| compound | symmetry | system | method | remark | result |
|---|---|---|---|---|---|
| 9R-BaRuO3 | R-3m, rhombohedral | (10-11) surface plane, terminated by half a layer of BaO, with Ba beneath, from the bulk band edges | r2SCAN | - | surface electron affinity 2.56 eV |
| La6ZnGe2S14 | P3, trigonal | n-type conduction | r2SCAN with spin–orbit coupling | - | Seebeck coefficient at 300 K (doping 1e+18 per cm³) -554 μV/K; Seebeck coefficient at 300 K (doping 1e+19 per cm³) -358 μV/K; Seebeck coefficient at 300 K (doping 1e+20 per cm³) -174 μV/K; Seebeck coefficient at 300 K (doping 1e+21 per cm³) -53 μV/K |
| Pt (100)/PbCl2 (001) interface, lattice match 3 | - | - | r2SCAN+rVV10 | - | shortest distance across 2.37 Å; interface dipole 1.14 eV |
| Ge7S3SeTe3 | R3m, rhombohedral | - | r2SCAN | doubtful: the gap is so narrow that the bands may be crossed or inverted | calculated smallest direct gap 0.431 eV |